Within r2SCAN+rVV10, Pb₂KRbS₃ in Cc, monoclinic is found to have a unit cell volume of 863.5 Å³, a number of formula units Z of 4 and a volume per atom of 30.84 Å³. Within r2SCAN, Zn₄CuNi₃ in P4/mmm, tetragonal is found to have a unit cell volume of 94.16 Å³ and a number of formula units Z of 1. Within OFR2, Sn₃Lu₅ in P6₃/mcm, hexagonal is found to have a unit cell volume (Z = 2) of 409.3 Å³ and a volume per atom of 25.58 Å³. Hg₄SSeTe₂ in P4̄2m, tetragonal was studied in PBEsol+D3, where its unit cell volume equals 240.1 Å³ and its number of atoms in the cell equals 8. Bi₂La₄O₉ in P1, triclinic was studied in r2SCANh, where its unit cell volume (Z = 1) equals 297.1 Å³. Within PBE, Cu₂AuAsSe₃S in Cm, monoclinic is found to have a unit cell volume (16 atoms) of 363.7 Å³. Cd₂CaSrO₄ in I4/mmm, tetragonal was studied in r2SCAN, where its unit cell volume equals 243.2 Å³ and its number of atoms in the cell equals 16. W₂LaN₃ in P4/mmm, tetragonal was studied in r2SCAN, where its unit cell volume (18 atoms) equals 245.5 Å³. ZrWSi₂ in Pmc2₁, orthorhombic was studied in PBE, where its unit cell volume equals 127.3 Å³ and its number of atoms in the cell equals 8. Within PBEsol, InAg₂Ce Heusler compound is found to have a unit cell volume (16 atoms) of 342.5 Å³. Within r2SCAN+rVV10, V₂O₅·3H₂O in P1, triclinic is found to have a unit cell volume of 487.7 Å³, a number of formula units Z of 3 and a volume per atom of 10.16 Å³. Within revPBE, Si₃C₅ in P4̄3m, cubic is found to have a unit cell volume of 74.80 Å³ and a number of formula units Z of 1. FePd3Ni12 in P4/mmm was studied in EAM (force field), where its unit cell volume (16 atoms) equals 188.5 Å³. Ca5Se4Te in I4/m was studied in HSE06, where its unit cell volume equals 549.7 Å³, its number of atoms in the cell equals 20 and its volume per atom equals 27.49 Å³. Fe3PdP in Pm-3m was studied in PET-OMat-S (machine-learned potential), where its unit cell volume (5 atoms) equals 73.87 Å³. BiPS₄ in Ibca, orthorhombic was studied in AM05, where its unit cell volume (96 atoms) equals 2312 Å³. TiAlCN in P3m1, trigonal was studied in r2SCAN, where its unit cell volume equals 44.09 Å³ and its number of atoms in the cell equals 4. RuCs₂F₆ in Fm3̄m, cubic was studied in PBEsol, where its unit cell volume equals 722.3 Å³ and its number of atoms in the cell equals 36. PtC in P1, triclinic was studied in r2SCAN+rVV10, where its unit cell volume (Z = 40) equals 976.8 Å³ and its volume per atom equals 12.21 Å³. Within r2SCAN, NiFe₃Sr₂As₄ in P1̄, triclinic is found to have a unit cell volume (Z = 2) of 390.0 Å³. Within PBE, InCu3O2 in R-3m is found to have a unit cell volume (hexagonal axes) of 295.4 Å³ and a number of atoms in the cell of 18. BiGdLa in I4/mmm, tetragonal was studied in r2SCAN, where its unit cell volume (12 atoms) equals 399.4 Å³. Bi₃AuPt in P2₁/m, monoclinic was studied in optB86b-vdW, where its unit cell volume (Z = 2) equals 258.7 Å³ and its volume per atom equals 25.87 Å³. Within rigid-ion Morse (force field), SnSi₃O₈ in P2/m, monoclinic is found to have a unit cell volume of 110.2 Å³ and a number of atoms in the cell of 12.